First-principles data

| crystal | symmetry | case | functional | result |
|---|---|---|---|---|
| La3Al2Sn4 | C2/m | - | r²SCAN | shear modulus 20.3 GPa; Young's modulus 54.6 GPa; Poisson ratio 0.34; density 6.31 g/cm³; hydrostatic bulk modulus 56.7 GPa; universal anisotropy index 3.4 |
| Co3CuAl2 | P4mm | neutral vacant Al site (next to 4 Al, 9 Co and 1 Cu), 24-atom supercell | PBEsol+DMFT | largest lasting moment of a d shell in the paramagnet 0.698 μB; largest instantaneous moment of a d shell 1.538 μB |